Computed values

At the r2SCAN meta-GGA level, rhombohedral Au2SnSb (R3m) shows an E_f of 0.0 eV per atom.
According to DFT (PBEsol), arsenic substituting for tin in monoclinic Ag2Sn (C2/m) (on 1 of 12 sublattice sites) has a DOS near E_F (about ±0.4 eV) of 0.322 states/eV per atom.
At the r2SCAN meta-GGA level, tetragonal LaAgCu2F8 (I-4) shows a ΔE_hull of 92 meV per atom, a cohesive energy of 4.33 eV per atom and a mass density of 5.29 g/cm³.
At the vdW-DF-C09 level, a manganese substitutional in hexagonal diamond elemental silicon (on 1 of 72 sublattice sites) shows a calculated E_LUMO − E_HOMO of 0.000 eV.
At the HSE06 hybrid DFT level, TiGa3 (Pm-3m) shows a DOS near E_F (about ±0.2 eV) of 0.489 states/eV per atom and an average band velocity magnitude at E_F of 6.174 10⁵ m/s.
At the r²SCAN with HSE06 band edges level, tellurium substituting for antimony in alpha-silver antimony disulfide (C2/c) shows a no-phonon line energy for electron trapping by the defect in charge state 0 of 1.12 eV, a lattice reorganization energy λ (e⁻ capture, initial q = 0) of 0.77 eV, a mean phonon energy E_ph for capture of an electron by the 0 charge state of 15 meV and a classical barrier for electron capture by multiphonon emission at a center of charge 0 of 0.04 eV.
At the r²SCAN+rVV10 level, tetragonal CsCe2AgS5 (I4/mcm) shows a hole effective mass in the ab plane of 0.94 m0 and a m*_h,∥c of 0.88 m0.
At the HSE06 + spin-orbit coupling level, conduction-band electrons in rhombohedral AgSn2TeS3 (R-3m) shows a thermoelectric power at 300 K and a carrier density of 1e+18 cm⁻³ of -441 μV K⁻¹, a thermoelectric power at 300 K and a carrier density of 1e+19 cm⁻³ of -283 μV K⁻¹, a thermoelectric power at 300 K and a carrier density of 1e+20 cm⁻³ of -153 μV K⁻¹ and a thermoelectric power at 300 K and a carrier density of 1e+21 cm⁻³ of -36 μV K⁻¹.
According to the bands' velocities (r²SCAN, with PBEsol's spin-orbit correction), tetragonal Hf3Tc2In (P4/mmm) has a plasma energy ħω_p (r2SCAN) of 3.68 eV.
According to WC, tetragonal HfTiAg (P4/nmm) has a calculated bandgap energy of 0.0 eV.
According to HSE06 hybrid DFT, triclinic Cr8O21 (P-1) has a calculated smallest direct band-gap energy E_g,dir of 2.69 eV.
According to r2SCAN meta-GGA, cubic MgLaScCd (F-43m) (-1% uniaxial deformation along [100]) has a frequency of the lowest Γ-point optical mode (negative values denote imaginary frequencies) of 96.42 cm^-1.
According to HSE06 hybrid DFT, spinel GeSi2N4 (under 2.5 GPa pressure) has a calculated minimum direct band gap of 4.842 eV.
According to r²SCAN+U, orthorhombic CaFe4O6 (1 3 0) (Cmcm) (outermost layer half a plane of CaO, subsurface O) has an isotropic part of the surface stress tensor (positive for tension) of 2.6 N/m.
According to r²SCAN+rVV10, aluminum substituting for silicon in trigonal Sr3Fe3Si2NbO14 (P321) (on 1 of 6 sublattice sites) (remark: not the ground state) has a net magnetic moment of the simulation cell (spin only) of 44 μ_B and a maximum spin magnetic moment on a single atom of 3.854 μ_B.
According to r2SCAN meta-GGA, cubic MnIrZnGa (F-43m) has a λ at the reflectance dip of 410 nm and a minimum reflectance of the dip of 34 %.
At the r2SCAN meta-GGA level, ErMgPd (P-62m) shows a real part of the dielectric function at 633 nm of -8.0 and an ε″(633 nm) of 14.
At the rev-vdW-DF2 level, monoclinic KInS2 (C2/c) shows a cell length a of 11.033 Å, a length of lattice vector b of 11.033 Å, a c-axis lattice parameter of 15.019 Å and a lattice parameter β of 100.71 °.
According to r²SCAN+rVV10, CsCd4As3 (R-3m) has a number of 4p electrons per arsenic atom in filled states of 4.6 and a centroid of the occupied As 4p PDOS (E_F = 0) of -2.39 eV.
At the r²SCAN+rVV10 level, fluorite CaF2(110) covered by orthorhombic ZrGeTe4(010) shows an ideal work of separation of 0.223 J m⁻², a shortest nearest-neighbor distance across the interface of 3.26 Å and an interface dipole potential step ΔV of 0.329 eV.
At the r²SCAN+rVV10 level, HfO2(010) (Pbca) covered by orthorhombic AlGaN2(100) [wurtzite (11-20)] shows an ideal work of separation of 4.85 J m⁻², a shortest nearest-neighbor distance across the interface of 1.76 Å and an interface dipole potential step ΔV of -0.80 eV.
According to HSE06 hybrid DFT, trigonal SrNiSO6 (P312) (ε_biax = +1% in the (0001) plane, all other strains zero) has a calculated minimum direct band gap of 3.014 eV, a strain-induced change in total energy of 2.464 meV per atom and an average in-plane stress (tensile positive) of 3.881 GPa.
At the r2SCAN meta-GGA level, La5Si2BO13 (Pm) shows a b-axis hole effective mass of 2.2 m0 and a hole effective mass at 3° from the c axis of 16 m0.
At the r²SCAN + spin-orbit coupling level, hexagonal YMn6Ga2Sn4 (P6/mmm) shows a MAE density of -0.64 MJ/m³, a MAE of -0.16 meV per magnetic atom and a spin magnetization μ₀M of 1.01 T.
According to r²SCAN+rVV10, orthorhombic La2TiO5(010) covered by tetragonal BaTe3(001) has an ideal work of separation of 0.28 J m⁻², a shortest nearest-neighbor distance across the interface of 3.18 Å and an interface dipole potential step ΔV of 0.51 eV.
At the r²SCAN+rVV10 level, trigonal Hg3GeO2F6 (P-3m1) shows a conduction-band density-of-states effective mass of 0.63 m0, a conduction band effective density of states N_c at 300 K of 1.3e+19 per cm³, an energy separation between the two lowest conduction bands of 3.92 eV, an effective mass of a hole (m*_h) of 4.2 m0, a m_h* (DOS) of 4.9 m0 and a valence-band effective DOS at 300 K of 2.7e+20 per cm³.
According to HSE06 + spin-orbit coupling, conduction-band electrons in orthorhombic ZnGeAsP (I2_12_12_1) has a maximum S²σ/τ at 300 K of 21 ×10¹⁰ W/(m K² s), a maximum S²σ/τ at 600 K of 67 ×10¹⁰ W/(m K² s) and a maximum S²σ/τ at 900 K of 120 ×10¹⁰ W/(m K² s).
According to r²SCAN+rVV10, the (100) surface of In2SnSe4 (C2/m) (ending in half a plane of Sn over Se) has an isotropic part of the surface stress tensor (positive for tension) of 0.3 N/m.
At the r2SCAN meta-GGA level, a self-trapped hole (STH) in monoclinic Rb2NaAl6F21 (C2) (remark: By its imaginary polar vibration the perfect crystal would distort at 0 K, and these numbers are for the undistorted form) shows an energy gain of the trapped state over the delocalized state of 1.97 eV, a height of the level above the top of the valence band of 4.69 eV, a lattice distortion energy of 2.72 eV and a hopping activation energy E_a of 0.89 eV.
According to r2SCAN meta-GGA, monoclinic Ba2CrO5 (C2/m) has a net magnetic moment μ of 0.0 μB per atom.
According to SCAN, orthorhombic indium orthoniobate (InNbO4) (Cmcm) has a calculated minimum direct band gap of 4.107 eV.
According to r²SCAN with HSE06 band edges, magnesium substituting for gallium in monoclinic ordered Ga0.125Al0.875N (Cm) (at the chemical potential limit most favorable to the defect) (remark: further charges may be stable) has a formation energy (E_F = E_g/2) of 0.50 eV.